DFT results

formula, symmetry, theory, density-of-states mass of the electrons [mₑ], density-of-states mass of the holes [mₑ], "electrons' least distance to the next band, among the states near their edge [eV]", electron mass in the lightest direction [mₑ], electron mass in the heaviest direction [mₑ], distance from the electrons' edge to the other spin's [eV]
Sr2SnO4, P42/ncm, DFT (r2SCAN), 0.40, 5.39, 0.54, 0.37, 0.51, 0.00